First-principles data

| crystal | symmetry | method | remark | computed optical gap E_opt from G_0W_0 plus the Bethe-Salpeter equation [eV] | measured |
|---|---|---|---|---|---|
| As₄Se₄ | No. 14 | G0W0 with the Wannier-Mott model (from r2SCAN) | estimated for the indirect exciton, with the direct one at 1.98 eV, and with the binding by the Wannier-Mott model | 1.62 | As4Se4 (amorphous): optical gap 1.55 eV (298 K, photon energy where absorption coefficient is about 8 cm-1, optical transmission) |